NbZrAl4 [F-43m]; DFT (PBEsol); formation energy -0.41 eV/atom
CrTaO4 [Cmmm]; r²SCAN + spin-orbit coupling; orbital moments (spins along c, Cr) -0.034 μB
C4H2CdN2O2 [C2/c]; r²SCAN+rVV10 shifted to the HSE06 gap; refractive index at long wavelengths 1.92; electronic permittivity 3.70; refractive index at 589 nm 2.00; birefringence at long wavelengths 0.487; birefringence at 589 nm 0.542; Abbe number 15
Hg3ZnSTe3 [R3m]; Stillinger-Weber (force field); shear modulus (Hill average) 16.84 GPa; Young's modulus (Hill average) 45.36 GPa; elastic constant C11 74.33 GPa; elastic constant C12 38.70 GPa; elastic constant C13 35.46 GPa; elastic constant C33 75.82 GPa
amorphous Ti48Al40Hf12 oxide; r²SCAN+rVV10 (remark: a learned potential made the glass); mean Born charge (Al) 3.15 e; mean Born charge (Hf) 5.11 e; mean Born charge (O) -2.31 e; mean Born charge (Ti) 4.73 e
Mg2Cd2TeSe3 [C2]; r²SCAN+rVV10; formation energy -1.00 eV/atom
La2In3Ge3 [Pmmm]; DFT (r2SCAN); volume 24.4 Å³/atom
SrCu3Ag2 [P6/mmm]; DFT (r2SCAN); quadrupole coupling size (Cu) 24.4 MHz; highest NQR line (Cu) 12.7 MHz; field gradient Vzz (Ag) -9.38 ×10²¹ V/m²; field gradient's asymmetry (Ag) 0.00